With HSE06+SOC, we obtain for SrSn4Te5 (Immm) an intrinsic Seebeck coefficient along the c axis at 300 K of 158 μV K⁻¹, an intrinsic Seebeck coefficient along the c axis at 600 K of 85 μV K⁻¹ and an intrinsic Seebeck coefficient along the c axis at 900 K of 34 μV K⁻¹.
With r²SCAN+U, we obtain for MnAlF5 (Cmcm) a net magnetic moment μ of 0.00 μ_B/atom.
Calculations on Y3Sc2AlN6 (P3m1) with PET-OMat-S (machine-learned potential) yield a minimum optical phonon frequency ω_min at the Γ point (imaginary modes negative) of 82.71 cm^-1.
With r²SCAN+U, we obtain for Ba3YMo2O9 (Cm) an electron DOS mass mde of 5.3 m_e, a Nc at 300 K of 3.1e+20 cm⁻³, a separation between the lowest conduction band and the next one of the same spin of 0.02 eV, a hole eff. mass of 1.9 m_e, a DOS effective mass m*_DOS (holes) of 3.8 m_e and a NV (300 K) of 1.9e+20 cm⁻³.
Calculations on Ag3Mn4ZrO12 (Im-3) with r²SCAN+U yield a net magnetic moment μ of 0.55 μ_B/atom.
Calculations on LaMgCuGe2 (I-4m2) with r²SCAN yield a maximum ρλ over the transport axes of 27.8 ×10⁻¹⁶ Ω m².
With DD-RSH-CAM, we obtain for a N_Te center in Mg2CdZn2Te5 (I-4m2) (Wyck. 2c, x/a = 0, y/b = 0.5, z/c = 0.25) a charge-state transition level (−/0) referenced to the VBM of 0.12 eV and a charge-state transition level (−/0) under the CBM of 2.76 eV.
Calculations on K6Po2O (P-3m1) with r²SCAN+rVV10 yield a 3p orbital population per K atom (occupied states) of 6.0, an occupied K 3p band centre relative to the VBM of -13.80 eV, a 6p orbital population per Po atom (occupied states) of 5.3, an occupied Po 6p band centre relative to the VBM of -0.75 eV, a 2p orbital population per O atom (occupied states) of 5.4 and an occupied O 2p band centre relative to the VBM of -0.23 eV.
With r²SCAN, we obtain for PbTc2O6 (R-3m) a mean Bader atomic volume of lead of 22.3 Å3, a mean Bader atomic volume of technetium of 9.6 Å3 and a mean Bader atomic volume of oxygen of 12.2 Å3.
With r²SCAN+rVV10, we obtain for Cs2CeAu2Se4 (C2/m) a 5p orbital population per Cs atom (occupied states) of 6.0, an occupied Cs 5p band centre relative to the VBM of -8.87 eV, a 5d orbital population per Ce atom (occupied states) of 2.2, a 4f orbital population per Ce atom (occupied states) of 1.1, an occupied Ce 4f band centre relative to the VBM of -1.08 eV and a 5d orbital population per Au atom (occupied states) of 9.6.
Calculations on K3La3ZrSe8 (R-3m) with r²SCAN+rVV10 yield an absolute value of eQV_zz/h at the lanthanum nucleus of 30.8 MHz, a maximum lanthanum nuclear quadrupole resonance (NQR) frequency of 6.60 MHz, an electric field gradient Vzz at Zr of 0.36 ×10²¹ V/m², a Zr-site field-gradient asymmetry parameter of 0.00, an absolute value of eQV_zz/h at the zirconium nucleus of 1.51 MHz and a maximum zirconium nuclear quadrupole resonance (NQR) frequency of 0.454 MHz.
With r²SCAN, we obtain for CaCeN2 (R-3m) an energy above the hull (EAH) of 0.0 meV/atom, an energy of cohesion of 5.43 eV/atom and a density of 5.51 g/cm³.